According to PBEsol, AgPd3AuSn (P1) has a unit cell volume of 96.86 Å³ and a number of atoms in the cell of 6.
According to r2SCAN, Hf6PtSn (P3) has a unit cell volume of 490.2 Å³ and a number of formula units Z of 3.
At the MACE-MPA-0 (machine-learned potential) level, Hf2Cr3Mn (R-3m) shows a unit cell volume (hexagonal axes, Z = 3) of 270.2 Å³.
At the LDA level, Au2CuSn (P4mm) shows a unit cell volume of 68.01 Å³ and a number of formula units Z of 1.
At the optB88-vdW level, Zn2GaPN4 (I-4) shows a unit cell volume (Z = 2) of 175.7 Å³.
According to HSE06, NbTaAl10 (P312) has a unit cell volume of 193.2 Å³, a number of formula units Z of 1 and a volume per atom of 16.10 Å³.
At the r2SCAN level, In4NP2Sb (P-4m2) shows a unit cell volume of 197.9 Å³, a number of atoms in the cell of 8 and a volume per atom of 24.73 Å³.
At the r2SCAN level, MgCd3Te4 (P-43m) shows a unit cell volume of 279.3 Å³, a number of formula units Z of 1 and a volume per atom of 34.92 Å³.